When Se₁₁Br₂ [C2] is calculated with r2SCAN+rVV10, the formation energy per atom is -0.02 eV/atom.
When cubic perovskite CsSnF₃ is calculated with r2SCAN+rVV10, the formation energy per atom is -2.62 eV/atom.
We ran r2SCAN on Li8Fe3N6 [Cc] and found that its formation energy per atom is -0.51 eV/atom.
We ran r2SCAN on Mn₂HfIn [Fm3̄m] and found that its formation energy per atom is -0.08 eV/atom.
When Cr₄F₁₁ [C2/c] is calculated with r2SCAN, the formation energy per atom is -2.99 eV/atom.
When Na12Ti2SiS12 [P-421c] is calculated with LDA, the formation energy per atom is -1.22 eV/atom.
We ran PBEsol on KAu₂Si₂ [I4/mmm] and found that its formation energy per atom is -0.16 eV/atom.
We ran r2SCAN+rVV10 on Ba₂PtI₂ [R3̄m] and found that its formation energy per atom is -1.42 eV/atom.
We ran r2SCAN on Na₃AlP₂ [Ibam] and found that its formation energy per atom is -0.66 eV/atom.
We ran r2SCAN+rVV10 on RbK₂TbV₂O₈ [P3̄m1] and found that its formation energy per atom is -2.84 eV/atom.
When inverse trirutile Cr₂TeO₆ is calculated with r2SCAN+U, the formation energy per atom is -1.91 eV/atom.
We ran PBEsol on TiSi [Fm-3m] and found that its formation energy per atom is -0.49 eV/atom. In experiments on TiSi (Pnma), the formation enthalpy is -164.6 kJ/mol, or -0.853 eV/atom (298 K).
We ran r2SCAN on Cu2ZnTiS4 [P-42m] and found that its formation energy per atom is -0.82 eV/atom.
We ran r2SCAN+rVV10 on Li₂CdSiO₄ [I4̄] and found that its formation energy per atom is -2.37 eV/atom.
We ran r2SCAN on Y₂Pt₂AuPb₂ [P4̄m2] and found that its formation energy per atom is -0.81 eV/atom.
When SrPd [Cmcm] is calculated with PET-OMAD-S (machine-learned potential), the formation energy per atom is -0.54 eV/atom.